Computed values

DFT-PBEsol run on GaZr₃Hf₂ in P4/mmm (remark: without LO-TO splitting) finished: highest zone-center phonon = 200 cm-1
DFT (LDA) run on Al₃Rh₂Mo in P4/mmm finished: density of states within about 0.2 eV of the Fermi level = 0.693 states/eV per atom
r2SCAN+rVV10 run on Ba₂PdF₆(111) [Cmce]/BaPdS₂(010) [Cmcm] junction finished: work of separation = 0.84 J/m², shortest distance across = 2.49 Å, interface dipole = -1.16 eV
DFT-r2SCAN run on Pb₈Te in I4/mmm finished: band centre from the Fermi level (filled shells, Te 5p) = -2.67 eV
r2SCAN+rVV10 run on C₂H₈B₂F₆LiNO in Cmcm finished: shear modulus = 11.0 GPa, Young's modulus = 27.5 GPa, Poisson ratio = 0.25, density = 1.80 g/cm³, hydrostatic bulk modulus = 18.4 GPa, universal anisotropy index = 0.45
r2SCAN+rVV10 run on WVSe₂S₂ in P6̄m2, at 600 K finished: lattice thermal conductivity within one 100 nm grain (a) = 21 W/(m K), lattice thermal conductivity within one 100 nm grain (b) = 21 W/(m K), lattice thermal conductivity within one 100 nm grain (c) = 0.48 W/(m K)
r2SCAN with HSE06 band edges run on Ga₂Na₂GeO₆ in C2/m, Sm_Na, in the growth that favours it most (remark: further charges may be stable) finished: formation energy with Fermi level at valence band top (charge +2) = -4.18 eV
DFT-PBEsol run on BaCaGeS4 in P21/m finished: calculated band gap = 2.22 eV